Simulation summary

According to PET-OMat-S (machine-learned potential), B2 RuNb [Pm-3m, #221] has a unit cell volume (Z = 1) of 32.12 Å³.
According to r²SCAN, AlAgBa [C2/m, #12] has a unit cell volume (Z = 4) of 351.1 Å³.